Simulation summary

Task: estimate the r²SCAN result for Si [Imma].
Answer: unit cell volume (24 atoms) 498.2 Å³

Q: What does r²SCAN+SOC give for CaAu3Si [I4mm]?
A: The unit cell volume is 200.0 Å³ and the number of formula units Z is 2.

Q: What does rev-vdW-DF2 give for Pd3Zn [Pmmm]?
A: The unit cell volume is 58.49 Å³, the number of formula units Z is 1 and the volume per atom is 14.62 Å³.

Task: estimate the HSE result for Sr2ZnCd3Al2Si2 [C2].
Answer: unit cell volume 450.6 Å³ and number of formula units Z 2

Task: estimate the GGA-PBE result for LiNi6Sn4 [R-3m].
Answer: unit cell volume (hexagonal axes) 496.0 Å³ and number of atoms in the cell 33

Q: What does PET-OMat-S (machine-learned potential) give for HfWMo2N4 [P2/m]?
A: The unit cell volume (Z = 1) is 84.26 Å³.

Q: What does r²SCAN+rVV10 give for Mn2NbS6 [C2/m]?
A: The unit cell volume is 338.6 Å³ and the number of formula units Z is 2.

Task: estimate the GGA-PBEsol result for Sc2ZnAl3 [R-3m].
Answer: unit cell volume (hexagonal axes) 311.9 Å³ and number of atoms in the cell 18

Q: What does GFN1-xTB (tight binding) give for SiSn [Fm-3m]?
A: The unit cell volume (8 atoms) is 157.1 Å³.

Task: estimate the LDA result for CsBaSb [P4/nmm].
Answer: unit cell volume (6 atoms) 284.5 Å³

Task: estimate the AM05 result for LaPtPb2Si [I4mm].
Answer: unit cell volume 241.2 Å³, number of formula units Z 2 and volume per atom 24.12 Å³

Task: estimate the r²SCAN result for YZrCu [P4/nmm].
Answer: unit cell volume (6 atoms) 135.7 Å³

Task: estimate the GGA-PBEsol result for Sc4TiNi5 [P4/mmm].
Answer: unit cell volume (10 atoms) 148.3 Å³ and volume per atom 14.83 Å³

Task: estimate the r²SCAN result for CsCu3O2 [P-3m1].
Answer: unit cell volume (6 atoms) 126.2 Å³ and volume per atom 21.04 Å³

Q: What does r²SCAN+D4 give for ZrGeSi2Te6 [R3]?
A: The unit cell volume (hexagonal axes, Z = 3) is 938.4 Å³ and the volume per atom is 31.28 Å³.

Task: estimate the r²SCAN result for La2Zn2BN3 [Immm].
Answer: unit cell volume (32 atoms) 542.7 Å³

Q: What does r²SCAN give for Sn2CSi [R3m]?
A: The unit cell volume (hexagonal axes, Z = 6) is 468.7 Å³ and the volume per atom is 19.53 Å³.

Q: What does SevenNet-0 (machine-learned potential) give for Co5CuTi6 [Cmmm]?
A: The unit cell volume is 320.0 Å³ and the number of atoms in the cell is 24.

Q: What does r²SCAN give for Cu2FeInSe4 [I-42m]?
A: The unit cell volume is 365.9 Å³ and the number of formula units Z is 2.

Q: What does GGA-PBE give for rutile GeO2 [P42/mnm]?
A: The unit cell volume is 57.82 Å³ and the number of atoms in the cell is 6.

Q: What does B3LYP give for γ-Ni31Si12?
A: The unit cell volume is 477.3 Å³ and the number of atoms in the cell is 43.

Task: estimate the r²SCAN+D3(BJ) result for CaAg2SiS4 [I222].
Answer: unit cell volume (Z = 2) 330.9 Å³

Task: estimate the GGA-PBEsol result for AgTe2Se [I4/mmm].
Answer: unit cell volume (Z = 2) 204.0 Å³

Q: What does GGA-PBEsol give for Ba2MoWO8 [I-4]?
A: The unit cell volume (24 atoms) is 393.4 Å³ and the volume per atom is 16.39 Å³.